With r2SCAN, we obtain for Mn3Sb (space group Cmcm) a total spin moment per formula unit of 0.00 μB.
Calculations on γ-calcium orthosilicate with r2SCAN yield a total spin moment per formula unit of 0.00 μB.